| Crystal | Space group | Method | E_hull [meV atom⁻¹] | Cohesive energy per atom [eV/atom] | Crystallographic density Dx [g cm⁻³] |
|---|---|---|---|---|---|
| Cs₃Rb₄KCl₈ | R3̄m, no. 166 | r2SCAN+rVV10 | 29 | 3.34 | 2.99 |